First-principles data

Ag$_3$AuCs$_4$O$_4$ in Fmm2 by SevenNet-l3i5 (machine-learned potential) -> conventional cell volume 1375 Å³, number of formula units Z 4
Mg$_8$SeTe$_7$ in Pmm2 by PET-OMat-S (machine-learned potential) -> conventional cell volume 536.0 Å³, number of formula units Z 1
Ga2Pb in P-3m1 by PBEsol+D3(BJ) -> conventional cell volume 65.46 Å³, number of atoms in the cell 3
AlLi$_5$S$_4$ in P2$_1$/m by PBE -> conventional cell volume 336.8 Å³, number of formula units Z 2
CSi$_3$ in P3m1 by LDA -> conventional cell volume (Z = 1) 57.11 Å³, volume per atom 14.28 Å³
HgTe in P4$_2$/mnm by HSE06 -> conventional cell volume (Z = 4) 299.7 Å³
Hf$_2$O$_6$PbSn in P4/mmm by revPBE -> conventional cell volume (10 atoms) 145.3 Å³
ordered GaP$_{0.8}$Sb$_{0.2}$ in R3m by r2SCAN -> conventional cell volume (hexagonal axes, 30 atoms) 655.1 Å³, volume per atom 21.84 Å³
AuCuS in Cmcm by r2SCAN -> conventional cell volume 222.7 Å³, number of atoms in the cell 12, volume per atom 18.56 Å³
BaGe$_2$HfO$_7$ in Imma by SevenNet-l3i5+D3(BJ) (machine-learned potential) -> conventional cell volume (Z = 4) 521.5 Å³, volume per atom 11.85 Å³
Ge$_2$Sc$_3$Se$_3$ in I4/mmm by PBEsol -> conventional cell volume (16 atoms) 319.2 Å³
ordered Mg$_{0.25}$Cd$_{0.75}$Se$_{0.5}$Te$_{0.5}$ in Amm2 by HSE06 -> conventional cell volume 504.3 Å³, number of atoms in the cell 16